Calculations on a (310)-oriented Na2CuAs surface [Cmcm] (top layer As, then Na) with DFT-r2SCAN yield a vertical relaxation of surface arsenic (negative towards the centre of the slab) of -0.07 Å. Calculations on a (210)-oriented Mg4MnTe4Se surface [I-4] (top layer Mg, then Mg2MnTe4Se) with r²SCAN+rVV10 yield a vertical relaxation of surface magnesium (negative towards the centre of the slab) of -0.54 Å. Calculations on the (0001) surface of Hf2Zr3P2Te4 [R-3m] (ending in Te over Hf) with r²SCAN+rVV10 yield a vertical relaxation of surface tellurium (negative towards the centre of the slab) of 0.00 Å. With DFT-r2SCAN, we obtain for a (10-1)-oriented MgSc5N6 surface [C2/m] (top layer MgSc5N6, then MgSc5N6) a vertical relaxation of surface nitrogen (negative towards the centre of the slab) of -0.02 Å, a vertical relaxation of surface scandium (negative towards the centre of the slab) of -0.05 Å and a vertical relaxation of surface magnesium (negative towards the centre of the slab) of -0.10 Å. With DFT-r2SCAN, we obtain for a (01-12)-oriented Mg2PtZn3 surface [R-3m] (top layer a half layer of Zn, then Mg) a vertical relaxation of surface zinc (negative towards the centre of the slab) of -0.10 Å. Calculations on the (0001) surface of NbS [P-6m2] (ending in half a plane of S over Nb) with DFT-r2SCAN yield a vertical relaxation of surface sulfur (negative towards the centre of the slab) of -0.14 Å. Calculations on the (001) surface of SrIrIn4 [Pmma] (ending in Sr over 2 In) with DFT-r2SCAN yield a vertical relaxation of surface strontium (negative towards the centre of the slab) of -0.06 Å. Calculations on a (001)-oriented K2Ni3S4 surface [Fddd] (top layer K, then 2 S) with DFT-r2SCAN yield a vertical relaxation of surface potassium (negative towards the centre of the slab) of -0.05 Å. Calculations on a (100)-oriented YScSb surface [P4/nmm] (top layer YScSb, then YScSb) with DFT-r2SCAN yield a vertical relaxation of surface yttrium (negative towards the centre of the slab) of -0.04 Å, a vertical relaxation of surface scandium (negative towards the centre of the slab) of 0.06 Å and a vertical relaxation of surface antimony (negative towards the centre of the slab) of -0.01 Å. With DFT-r2SCAN, we obtain for the (0001) surface of AlB2-type YB2 [P6/mmm] (ending in half a plane of Y over 2 B) a vertical relaxation of surface yttrium (negative towards the centre of the slab) of -0.19 Å. With DFT-r2SCAN, we obtain for a (10-1)-oriented SrAg2SiSe2S2 surface [C2] (top layer Se, then S) a vertical relaxation of surface selenium (negative towards the centre of the slab) of 0.11 Å. Calculations on a (100)-oriented Cu2TiS3 surface [C2/m] (top layer Cu, then S) with DFT-r2SCAN yield a vertical relaxation of surface copper (negative towards the centre of the slab) of -0.29 Å. With DFT-r2SCAN, we obtain for a (111)-oriented Mg3GeN surface [Pm-3m] (top layer a half layer of N, then Mg3Ge) a vertical relaxation of surface nitrogen (negative towards the centre of the slab) of -1.92 Å. With r²SCAN+U, we obtain for a (31-2)-oriented NiMn4O8 surface [C2/m] (top layer O, then O and Mn) a vertical relaxation of surface oxygen (negative towards the centre of the slab) of -0.10 Å. With DFT-r2SCAN, we obtain for a (010)-oriented YNiAl4 surface [Cmcm] (top layer a half layer of Al, then Al) a vertical relaxation of surface aluminum (negative towards the centre of the slab) of -0.28 Å. Calculations on a (103)-oriented Sr3Sc2O6 surface [I4/mmm] (top layer Sr, then 2 O) with DFT-r2SCAN yield a vertical relaxation of surface strontium (negative towards the centre of the slab) of -0.42 Å. With r²SCAN+U, we obtain for a (001)-oriented KBaFeO3 surface [Cmce] (top layer O, then Ba) a vertical relaxation of surface oxygen (negative towards the centre of the slab) of -0.13 Å. Calculations on the (010) surface of Mg2ZnSeS2 [Cmc21] (ending in Mg2ZnSeS2 over Mg2ZnSeS2) with DFT-r2SCAN yield a vertical relaxation of surface zinc (negative towards the centre of the slab) of -0.54 Å, a vertical relaxation of surface sulfur (negative towards the centre of the slab) of 0.09 Å, a vertical relaxation of surface magnesium (negative towards the centre of the slab) of -0.46 Å and a vertical relaxation of surface selenium (negative towards the centre of the slab) of 0.18 Å. Calculations on a (011)-oriented LaAsO surface [P21/m] (top layer As, then O) with DFT-r2SCAN yield a vertical relaxation of surface arsenic (negative towards the centre of the slab) of -0.18 Å. Calculations on the (100) surface of C6H8Ag2N4O6S [P-1] (ending in H over O (out of HO), H (out of HO) and O) with r²SCAN+rVV10 yield a vertical relaxation of surface hydrogen (negative towards the centre of the slab) of 0.58 Å. With DFT-r2SCAN, we obtain for a (101)-oriented TbCo2Si2 surface [I4/mmm] (top layer a half layer of Tb, then Co) a vertical relaxation of surface terbium (negative towards the centre of the slab) of -0.20 Å. Calculations on a (110)-oriented Ti3WIr2 surface [Cmmm] (top layer a half layer of Ti, then Ir, Ti and W) with DFT-r2SCAN yield a vertical relaxation of surface titanium (negative towards the centre of the slab) of -0.10 Å. With DFT-r2SCAN, we obtain for the (112) surface of UCo2P2 [P4/nmm] (ending in Co over P) a vertical relaxation of surface cobalt (negative towards the centre of the slab) of -0.71 Å. Calculations on a (100)-oriented ordered Mg0.25Hg0.75S surface [P-43m] (top layer a half layer of Hg, then 2 S) with r²SCAN+rVV10 yield a vertical relaxation of surface mercury (negative towards the centre of the slab) of -1.22 Å. Calculations on the (010) surface of La4Pt2Bi [Cmcm] (ending in half a plane of La over La) with DFT-r2SCAN yield a vertical relaxation of surface lanthanum (negative towards the centre of the slab) of -0.43 Å. Calculations on a (100)-oriented CeCoGa surface [C2/m] (top layer Ga, then Ce) with DFT-r2SCAN yield a vertical relaxation of surface gallium (negative towards the centre of the slab) of -0.15 Å. Calculations on the (101) surface of Ga2GeO5 [Pnnm] (ending in O over O and GaGe) with DFT-r2SCAN yield a vertical relaxation of surface oxygen (negative towards the centre of the slab) of 0.08 Å. With r²SCAN+rVV10, we obtain for a (01-12)-oriented TlTmTe2 surface [R-3m] (top layer Te, then TlTm) a vertical relaxation of surface tellurium (negative towards the centre of the slab) of 0.01 Å. Calculations on a (001)-oriented Ti3Se4 surface [C2/m] (top layer a half layer of Se, then a half layer of Ti, a half layer of Se and Ti) with DFT-r2SCAN yield a vertical relaxation of surface selenium (negative towards the centre of the slab) of -0.05 Å. Calculations on a (111)-oriented Heusler ThAu2In surface (top layer a half layer of In, then Au) with DFT-r2SCAN yield a vertical relaxation of surface indium (negative towards the centre of the slab) of -0.27 Å. Calculations on a (111)-oriented mercury difluoride surface [Fm-3m] (top layer F, then Hg) with DFT-r2SCAN yield a vertical relaxation of surface fluorine (negative towards the centre of the slab) of 0.18 Å. Calculations on the (010) surface plane of brookite (titanium(IV) oxide) (top layer O, then Ti) with DFT-r2SCAN yield a vertical relaxation of surface oxygen (negative towards the centre of the slab) of -0.09 Å.